First-principles data

Q: What does hybrid DFT (HSE06) give for triclinic Mg₄Sn₃GeAs₈ [P1] (-1% strain applied along the [001] axis)?
A: The longest distance from Ge to its first shell of neighbours is 2.448 Å and the mean transverse strain is 0.300 %.